Calculated properties

PBEsol predicts that Sc2RuPd (P4/mmm) has a volume of the conventional unit cell of 66.20 Å³ and a number of atoms in the cell of 4.

HSE03 gives Cd$_2$Mg$_2$SeTe$_3$ (P3m1) a conventional cell volume of 262.4 Å³, a number of formula units Z of 1 and a volume per atom of 32.80 Å³.

PBE gives ordered Al$_{0.25}$In$_{0.75}$ (Pm-3m) a conventional cell volume (4 atoms) of 100.1 Å³ and a volume per atom of 25.02 Å³.

PET-OMat-S (machine-learned potential) predicts that delta-Al$_3$Ni$_2$ has a cell volume (5 atoms) of 69.02 Å³ and a volume per atom of 13.80 Å³.

r2SCAN predicts that Li$_2$MoSn$_6$ (I4/m) has a cell volume (Z = 4) of 790.2 Å³.

r2SCAN gives AlGeRe$_6$ (Pm-3) a conventional cell volume of 116.7 Å³, a number of atoms in the cell of 8 and a volume per atom of 14.59 Å³.

LDA predicts that CoPd3 (P4/mmm) has a cell volume V of 53.11 Å³, a number of atoms in the cell of 4 and a volume per atom of 13.28 Å³.

r2SCAN predicts that PbCd5S3Se3 (Cm) has a cell volume of 683.0 Å³ and a number of formula units Z of 2.

SevenNet-l3i5 (machine-learned potential) gives CaO$_6$SrZr$_2$ (P4/mmm) a unit-cell volume of 146.1 Å³ and a number of formula units Z of 1.

r2SCAN+rVV10 gives As4Te3 (R-3m) a unit cell volume (hexagonal axes) of 1093 Å³ and a number of atoms in the cell of 42.

r2SCAN predicts that Fe$_2$MnPd (P4/mmm) has a volume of the conventional unit cell of 1061 Å³ and a number of formula units Z of 20.

r2SCAN gives Ni3Ti-type HfPd$_3$ a cell volume V (16 atoms) of 252.5 Å³.

r2SCAN+rVV10 predicts that AgTe$_4$Ti$_2$ (P-1) has a volume of the conventional unit cell of 181.3 Å³ and a number of formula units Z of 1.

LDA gives BaSi$_4$Sr (P2/m) a unit cell volume of 139.7 Å³ and a number of formula units Z of 1.

SevenNet-l3i5 (machine-learned potential) gives B19 PdTi a conventional cell volume (Z = 2) of 63.22 Å³.

r2SCAN gives BaCu$_2$PbS$_4$ (Ama2) a volume of the conventional unit cell (32 atoms) of 777.0 Å³ and a volume per atom of 24.28 Å³.

r2SCAN predicts that indium(II) oxide (Pnnm) has a unit cell volume (8 atoms) of 140.2 Å³ and a volume per atom of 17.52 Å³.

r2SCAN+SOC predicts that Pb4SSeTe2 (Pmm2) has a cell volume of 253.3 Å³ and a number of formula units Z of 1.

r2SCAN gives Al$_3$Au$_4$Zr (R-3m) a cell volume (hexagonal axes) of 412.1 Å³ and a number of atoms in the cell of 24.

r2SCAN predicts that InMo$_3$N$_5$ (P4/mmm) has a unit cell volume of 116.5 Å³, a number of atoms in the cell of 9 and a volume per atom of 12.94 Å³.

MACE-MPA-0+D3(BJ) (machine-learned potential) predicts that LaInTe3 (P3m1) has a conventional cell volume of 184.5 Å³ and a number of atoms in the cell of 5.

PBEsol predicts that AgIrMoRu (P3m1) has a volume of the unit cell (Z = 1) of 59.05 Å³.

PBEsol gives MoPtS$_4$ (Imma) a volume of the unit cell of 468.3 Å³, a number of formula units Z of 4 and a volume per atom of 19.51 Å³.

TM predicts that bismuth monotelluride (Fm-3m) has a volume of the conventional unit cell (8 atoms) of 262.1 Å³.